## In6.25Ga0.75Te10 in R32, random alloy
HSE06 results
gaps to the conduction edge at other points (zone-boundary point k = (0.5, 0, 0.5)): 1.82 eV
gaps to the conduction edge at other points (near k = (0, 0.6, 0.48)): 1.83 eV